Calculated properties

Task: estimate the DFT-r2SCAN result for Mn$_{3}$Ru$_{3}$Sn$_{2}$ (P$\bar{6}$m2).
Answer: magnetisation μ₀M with spins free to rotate 0.19 T and E$_{FM}$ − E$_{min}$ (minimum over collinear and non-collinear orders) 84 meV per magnetic atom